Calculated properties

[MS-B86bl] TbPdC2 in Amm2, No. 38, on the lattice of TbNiC2: average DOS within approximately ±0.2 eV of the Fermi level = 0.786 states/eV per atom, Fermi velocity averaged over the Fermi surface = 1.508 10⁵ m/s, spin polarization P close to the Fermi level = -73.14 %, maximum site-projected spin moment = 5.739 μ_B
[r2SCAN+rVV10] C14H8MnN8 in C2/c, No. 15: maximum sphere-projected spin moment = 4.16 μ_B
[r2SCAN meta-GGA] Ni2Cu3Zn3 in P-62m, No. 189: free-carrier plasma frequency = 5.99 eV, v_F,rms = 7.11 ×10⁵ m/s, resistivity–mean free path product (ρλ) = 10.5 ×10⁻¹⁶ Ω m², smallest principal plasma frequency = 5.83 eV, max. plasma freq. = 6.07 eV, ρ × λ (best axis) = 9.40 ×10⁻¹⁶ Ω m²
[r2SCAN meta-GGA] Sr3MoN4 in C2/c: energy above the convex hull = 0.0 meV atom⁻¹, energy of cohesion = 4.90 eV atom⁻¹, density ρ = 4.58 g/cm^3
[r2SCAN meta-GGA] Cs2CdGe4 in Pmmn, no spin: density ρ = 4.29 g/cm^3, energy of cohesion = 2.76 eV atom⁻¹
[r2SCAN+rVV10] Rb2Y2USe6 in C2/m, No. 12: energy above the convex hull = 5 meV atom⁻¹, energy of cohesion = 4.85 eV atom⁻¹, density ρ = 4.89 g/cm^3, formation energy per atom including spin-orbit coupling = -1.899 eV atom⁻¹
[r2SCAN meta-GGA] Sc3Ru3Sn2Si in P-62m, No. 189: real relative permittivity (n² − k²) at 633 nm = 6.4, ε″(633 nm) = 19
[r2SCAN shifted to the HSE06 gap] Ag2TcF6 in P42/mnm, No. 136: refractive index n (λ → ∞) = 1.67, high-frequency relative permittivity = 2.78, index of refraction at 589 nm = 1.70, birefringence Δn at long wavelengths = 0.012, birefringence Δn at 589 nm = 0.011, constringence = 28
[r2SCAN meta-GGA] TaCu3 in Fm-3m, (311) surface: γ_surf = 2.41 J/m^2
[r2SCAN meta-GGA] Li3B7O12 in P-1: Fröhlich α (electrons) = 2.51, e⁻ polaron binding energy = 242 meV, electron polaron mass = 1.2 m_0, Fröhlich polaron coupling constant for holes = 7.50, averaged LO-phonon energy E_LO = 93 meV
[r2SCAN meta-GGA] cubic titanium trialuminide, dilute W dopant (remark: it replaces Al; with a chemical potential of -0.22 eV for the replaced atom): enthalpy of dissolution of the solute from its elemental form = -0.05 eV
[r2SCAN meta-GGA] bismuth scandate (BiScO3) in R3c, No. 161: electron DOS mass m_de = 1.4 m_0, electron effective density of states (Nc) at 300 K = 4.3e+19 cm⁻³, energy separation between the two lowest conduction bands = 0.86 eV, hole effective mass m_h* = 3.9 m_0, hole DOS mass m_dh = 16 m_0, N_v at 300 K = 1.6e+21 cm⁻³